DFT results

crystal & symmetry & system & method & BEEF-vdW ensemble standard deviation of the CO adsorption energy [eV] \\
\hline
Sc$_{2}$Zr$_{3}$Ge$_{4}$ & No. 62 & (010) surface, slab: large & the study of adsorption in BEEF-vdW (on RPBE's structures) & 0.20 \\